With r2SCAN, we obtain for Zr$_{3}$Ge$_{2}$As (No. 119) a cell volume V (24 atoms) of 463.9 Å³. Calculations on C$_{19}$H$_{16}$BrP (No. 4) with r2SCAN+rVV10 yield a cell volume V of 731.9 Å³ and a number of atoms in the cell of 74. Calculations on B2 IrAl (Pm-3m) with PET-MAD-S 1.6 (machine-learned potential) yield a volume of the conventional unit cell (2 atoms) of 26.94 Å³. With r2SCAN, we obtain for InGaS2 (Pmn21) a unit cell volume of 183.2 Å³ and a number of atoms in the cell of 8. With MACE-MPA-0 (machine-learned potential), we obtain for Mn$_{7}$VCN (No. 123) a unit cell volume of 109.4 Å³ and a number of atoms in the cell of 10. With r2SCAN, we obtain for Cd$_{2}$Ag$_{2}$K$_{2}$Se$_{3}$S (No. 1) a unit cell volume (10 atoms) of 285.1 Å³ and a volume per atom of 28.51 Å³. Calculations on PbSrBaS$_{4}$ (No. 11) with r2SCAN yield a volume of the conventional unit cell of 413.2 Å³ and a number of atoms in the cell of 14. Calculations on InAlAsBi (Pmm2) with PBEsol yield a volume of the unit cell of 119.2 Å³ and a number of formula units Z of 1. With r2SCAN, we obtain for LaB$_{4}$C$_{4}$ (No. 187) a unit cell volume of 117.0 Å³, a number of formula units Z of 1 and a volume per atom of 13.00 Å³. Calculations on ZnCo$_{3}$Mn$_{5}$Ti$_{3}$ (No. 156) with SevenNet-l3i5 (machine-learned potential) yield a unit cell volume (Z = 1) of 148.8 Å³. With r2SCAN+U, we obtain for AlCo$_{2}$LaO$_{5}$ (No. 1) a unit cell volume (Z = 6) of 569.2 Å³ and a volume per atom of 10.54 Å³. With optB86b-vdW, we obtain for CuPdSc$_{2}$ (No. 225) a unit cell volume (Z = 4) of 277.2 Å³.